Calculated properties

lithium ruthenium copper arsenide Li₂RuCuAs₂ (space group #115), nonmagnetic calculation | r2SCAN+rVV10 | volume 15 Å³ per atom